Simulation summary

According to r2SCAN+rVV10, Tl₅AgI₆ [C2/m, No. 12] has a band centre from the valence band top (filled shells, I 5p) of -1.78 eV. At the r2SCAN+rVV10 level, CsLi₂TlCl₆ [Cm, No. 8] shows a band centre from the valence band top (filled shells, Cl 3p) of -1.07 eV. At the r2SCAN meta-GGA level, Na₂ZnGe₂S₆ [Cc, No. 9] shows a band centre from the valence band top (filled shells, S 3p) of -1.97 eV. At the r2SCAN+rVV10 level, RbAsCl₆ [F-43m, No. 216] shows a band centre from the valence band top (filled shells, Cl 3p) of -1.62 eV.